According to PBEsol, Sb2RuFeO6 [R3] has a conventional cell volume (hexagonal axes) of 362.4 Å³ and a number of atoms in the cell of 30.

At the vdW-DF-cx level, In2HgSeTe3 [P1] shows a unit cell volume (7 atoms) of 234.8 Å³ and a volume per atom of 33.54 Å³.

At the r2SCAN+rVV10 level, RhCd31Te24Se8 [Cmm2] shows a unit cell volume (128 atoms) of 4189 Å³.

According to PBEsol, ZnTi2Ge [I4/mmm] has a cell volume V (8 atoms) of 118.5 Å³ and a volume per atom of 14.82 Å³.

At the PET-OMat-S (machine-learned potential) level, LiGaSn [Fmmm] shows a cell volume V of 539.0 Å³, a number of formula units Z of 8 and a volume per atom of 22.46 Å³.

According to MACE-MPA-0 (machine-learned potential), NaScZr2O6 [P4/mmm] has a unit-cell volume of 138.3 Å³ and a number of formula units Z of 1.

At the r2SCAN0 level, Ga3Rh [P42/mnm] shows a volume of the conventional unit cell of 270.2 Å³ and a number of formula units Z of 4.

According to r2SCAN+rVV10, NpIn2CsI6 [R3] has a conventional cell volume (hexagonal axes, Z = 3) of 1447 Å³ and a volume per atom of 48.22 Å³.

According to r2SCAN, V3LiO6 [P21/c] has a volume of the conventional unit cell of 186.0 Å³ and a number of atoms in the cell of 20.

At the r2SCAN level, CdMgS2 [P4/mmm] shows a volume of the unit cell of 76.58 Å³ and a number of atoms in the cell of 4.

According to r2SCAN+rVV10, Cs2PdBr4 [I4/mmm] has a unit cell volume (14 atoms) of 570.5 Å³.

At the r2SCAN level, Ba2CaMgCd2P2As2 [Cm] shows a cell volume of 527.6 Å³, a number of formula units Z of 2 and a volume per atom of 26.38 Å³.

According to r2SCAN, MgSc5Ni6 [Immm] has a cell volume V of 367.4 Å³ and a number of atoms in the cell of 24.

According to PBEsol, GaIrFeHf [F-43m] has a unit-cell volume (Z = 4) of 229.1 Å³.

At the r2SCAN level, CoFe5Ge6 [P2/m] shows a cell volume V (Z = 1) of 173.5 Å³.

At the TM level, TiTaSi4 [Amm2] shows a cell volume of 170.2 Å³ and a number of formula units Z of 2.